Calculated properties

Q: What does r2SCAN+rVV10 give for PaLa2K3Se6 (C2/m)?
A: The Fermi-level density of states g(E_F) in the presence of SOC is 0.46 per eV per atom.

Q: What does r²SCAN give for Mo3WNbTa (P21/m)?
A: The Fermi-level density of states g(E_F) in the presence of SOC is 0.47 per eV per atom.